compound & space group & system & theory & remark & result \\
\hline
LiAgCdSnSe$_4$ & I$\bar{4}$, tetragonal & temperature: 300 & Boltzmann equation in r²SCAN & - & mean lattice thermal conductivity at 300 K by the Boltzmann equation in r2SCAN 1.39 W/(m K); lattice thermal conductivity in its worst direction at 300 K by the Boltzmann equation in r2SCAN 1.34 W/(m K); ratio of the best direction's lattice thermal conductivity to the worst's at 300 K by the Boltzmann equation in r2SCAN 1.10; mean width of the phonons, as a share of their frequency, in r2SCAN at 300 K 3.5 %; share of the lattice thermal conductivity that is tunnelling between modes at 300 K by the Boltzmann equation in r2SCAN 5.98 % \\
HfGe$_2$F$_8$ & C2/m, monoclinic & - & r²SCAN and r²SCAN+rVV10 & - & static dielectric constant 59.3 \\
Li$_2$PbO$_3$ (lithium metaplumbate) & C2/c, monoclinic & - & DFT-r2SCAN & - & elastic constant (C46) 26.3 GPa \\
TaAs$_2$(20$\bar{1}$) (C2/m)/CaMg$_2$Bi$_2$(10$\bar{1}$1) (P$\bar{3}$m1) & - & - & r²SCAN+rVV10 with HSE06 band edges & this method failed a lab check: a barrier's change between two metals on one substrate & electron barrier 0.874 eV \\
WFe4Pt & F-43m & - & DFT-r2SCAN & - & interband ε2 (3 eV) 20; interband ε2 (5 eV) 13 \\
rock-salt aluminum nitride & - & -1% uniaxial strain along [110] & DFT (LDA) & doubtful & electron effective mass 0.41 electron masses \\
Na$_2$Au$_2$Ba$_2$TeSe$_3$ & P1, triclinic & - & DFT-r2SCAN & - & static dielectric constant 10.7 \\
Y$_2$MgS$_3$ & P$\bar{3}$m1, trigonal & - & DFT-HSE06 & - & computed band gap 0.00 eV \\